Calculated properties

We ran MS0 on InAlBAs3 (P3m1) and found that its volume of the conventional unit cell (6 atoms) is 129.6 Å³ and its volume per atom is 21.61 Å³.

We ran r2SCAN on orthorhombic Ni3V2S8 (#55) and found that its volume of the unit cell (26 atoms) is 451.4 Å³.

When tetragonal Au2AgCuIn2 (#115) is calculated with r2SCAN+SOC, the cell volume (6 atoms) is 125.2 Å³.

We ran PBEsol on trigonal MgIr2Sn2 (#164) and found that its unit cell volume is 93.20 Å³ and its number of formula units Z is 1.

When SrCaTi2O6 (Cmcm) is calculated with rigid-ion Morse (force field), the unit cell volume is 467.6 Å³ and the number of atoms in the cell is 40.

We ran r2SCAN on Sc3TiCu2 (P4mm) and found that its volume of the conventional unit cell is 112.1 Å³ and its number of formula units Z is 1.

When Sn2S3Se (P3m1) is calculated with PET-OMAD-S+D3(BJ) (machine-learned potential), the unit-cell volume is 130.4 Å³ and the number of formula units Z is 1.

We ran r2SCAN on orthorhombic LaAuGa2 (#63) and found that its unit cell volume is 335.4 Å³ and its number of formula units Z is 4.

We ran MACE-MPA-0 (machine-learned potential) on PbZnSeTe (R3m) and found that its unit-cell volume (hexagonal axes, 12 atoms) is 368.6 Å³ and its volume per atom is 30.72 Å³.

When fluorite-type LaH2 is calculated with rev-vdW-DF2, the unit cell volume (12 atoms) is 179.6 Å³.

When monoclinic HfSSe (#10) is calculated with PET-OMat-S+D3(BJ) (machine-learned potential), the unit cell volume is 138.0 Å³ and the number of atoms in the cell is 6.

We ran rev-vdW-DF2 on monoclinic Ge5O6 (#14) and found that its unit-cell volume is 313.5 Å³ and its number of atoms in the cell is 22.